DFT results

Compound & Space group & Case & Method & Result \\
\hline
CsNa4Ag3F12 & Im-3 & - & hybrid DFT (HSE06) & sizes of the largest moments within atomic spheres (Ag) 0.42 μB \\
Ba3 Ir1 O5 & P4bm, no. 100 & - & r²SCAN+rVV10 & energy of formation -2.3 eV/atom \\
Heusler Ni$_{2}$HfGa & - & - & DFT (r2SCAN) & mean on site force constant (Ni) 78 N/m; mean on site force constant (Hf) 204 N/m; mean on site force constant (Ga) 117 N/m \\
Au1 Ni4 Ti1 & F$\bar{4}$3m, no. 216 & under an applied pressure of 10 GPa & vdW-DF3-opt2 & density of states within about 0.2 eV of the Fermi level 0.612 states/eV per atom \\